## BAs(111)B on top of PbTi3O7(001)
r2SCAN+rVV10 results
ideal work of separation: 1.20 J/m²
shortest nearest-neighbour distance across the interface: 1.36 Å
interface dipole (ID): 1.69 eV

## TiAl3(112) on top of Zn2PN3(100)
r2SCAN+rVV10 results
remark: this method failed a lab check: work of separation
ideal work of separation: 2.10 J/m²

## Fm-3m CaO(100) on Fm-3m BaF2(110)
r2SCAN+rVV10 results
ideal work of separation: 0.518 J/m²
shortest nearest-neighbour distance across the interface: 2.32 Å
interface dipole (ID): 0.858 eV

## hexagonal MoTe2(0001) on top of CaMg2Bi2(0001)
r2SCAN+rVV10 results
ideal work of separation: 0.38 J/m²
shortest nearest-neighbour distance across the interface: 3.07 Å

## Sc-terminated aluminium diboride-structured ScB2(0001)/Ag(001) interface
r2SCAN+rVV10 results
ideal work of separation: 2.84 J/m²
work of adhesion Wad (at most 2γ_metal): 2.59 J/m²
wetting angle: 0 deg
separation between the metal and substrate slabs: 2.41 Å

## P2/c YTaO4(010) on I-42d CaGeN2(110)
r2SCAN+rVV10 results
ideal work of separation: 1.42 J/m²
shortest nearest-neighbour distance across the interface: 2.16 Å
interface dipole (ID): 0.71 eV

## Y4C5(110) on top of MoSi2(001)
r2SCAN+rVV10 results
ideal work of separation: 2.38 J/m²
shortest nearest-neighbour distance across the interface: 1.89 Å
work function of the film minus that of the substrate: -0.981 eV

## bilayer InOCl
r2SCAN+rVV10 results
W_sep: 0.205 J/m²
shear stiffness: 17.9 GPa/nm
vdW gap between facing atomic planes: 2.49 Å